At the DFT-LDA level, C1 Nb1 Ru1 (P3m1, #156) shows a volume of the conventional unit cell of 37.26 Å³, a number of formula units Z of 1 and a volume per atom of 12.42 Å³.